{"compound": "Mg2MnSnO6", "space_group": "R3", "system": "at 300 K", "method": "r2SCAN+U", "lattice component of thermal conductivity (κl) [W/m·K]": 14, "lattice contribution to thermal conductivity in the isotopically pure limit [W/m·K]": 15, "lattice contribution to the thermal conductivity with 100 nm grains [W/m·K]": 7.4, "lattice contribution to the thermal diffusivity [mm²/s]": 4.8, "constant-volume heat capacity [MJ/(m³ K)]": 2.94, "anharmonic phonon linewidth as a percentage of phonon frequency (weighted by heat capacity)": 1.0}
{"compound": "Ba2Y2Ag2S2TeSe3", "space_group": "No. 8", "method": "HSE06", "calculated energy gap [eV]": 1.68}
{"compound": "Eu5O4(SeO3)2Cl3", "space_group": "No. 12", "method": "r²SCAN", "remark": "One compound that might be among its lowest competing phases, Eu2O2(SeO3) (structure by analogy, space group Aem2, with 32 atoms in its primitive cell), went uncalculated, so the energy above the hull may be too low", "E_above_hull [meV/atom]": 0.0}
{"compound": "CdIn2Se4", "space_group": "I-42m", "method": "r2SCAN+rVV10", "selenium 4p band centre (filled states only, valence band top at zero) [eV]": -2.09}
{"compound": "Ba2SiSb4", "space_group": "No. 12", "method": "r²SCAN", "rigidity modulus [GPa]": 15, "elastic modulus [GPa]": 39}
{"compound": "SmCrO4", "space_group": "No. 98", "method": "HSE06", "remark": "4f levels left out", "calculated energy gap [eV]": 2.07}
{"compound": "MgAuIn2", "space_group": "No. 63", "method": "r²SCAN", "average volume of magnesium atoms by Bader partitioning [Å³]": 8.1, "average volume of gold atoms by Bader partitioning [Å³]": 31.0, "average volume of indium atoms by Bader partitioning [Å³]": 24.3}
{"compound": "C20H10Cl2N2O2", "space_group": "P-1", "method": "r2SCAN+rVV10", "magnitude of the N quadrupole coupling constant [MHz]": 3.31, "highest nuclear quadrupole resonance frequency of nitrogen [MHz]": 2.76, "electric field gradient Vzz at Cl [×10²¹ V/m²]": 34.6, "EFG asymmetry (Cl)": 0.14, "magnitude of the Cl quadrupole coupling constant [MHz]": 68.3, "highest nuclear quadrupole resonance frequency of chlorine [MHz]": 34.3}